Computed values

B2 HfRu [Pm-3m]
functional: DFT-PBEsol
cell volume: 32.88 Å³
number of formula units Z: 1

NaS3Y2 [No. 164]
functional: DFT-PBEsol
unit-cell volume: 128.3 Å³
number of formula units Z: 1

Be8Ge15N32WZn8 [No. 81]
functional: B3LYP
cell volume V (Z = 1): 677.8 Å³
volume per atom: 10.59 Å³

AuSe2Y3 [No. 71]
functional: r²SCAN+rVV10
volume of the conventional unit cell (12 atoms): 294.5 Å³

Hg3MgTe4 [No. 31]
functional: r²SCAN+rVV10
unit cell volume: 550.6 Å³
number of formula units Z: 2

Nb2SnW3 [No. 65]
functional: DFT-r2SCAN
unit cell volume (12 atoms): 206.8 Å³

CuTa [No. 221]
functional: EAM (force field)
unit cell volume (2 atoms): 29.08 Å³

Al4TiW [No. 22]
functional: DFT-PBE
volume of the conventional unit cell (Z = 4): 384.2 Å³

LiIrPtAl [P4/nmm]
functional: DFT-r2SCAN
unit cell volume (8 atoms): 103.4 Å³

Mo3N4Nb [No. 123]
functional: DFT-r2SCAN
cell volume (8 atoms): 82.08 Å³

Ga3InSb4 [No. 215]
functional: WC
unit-cell volume: 240.6 Å³
number of atoms in the cell: 8

Ca6La2O9 [No. 162]
functional: DFT-r2SCAN
volume of the unit cell (17 atoms): 264.4 Å³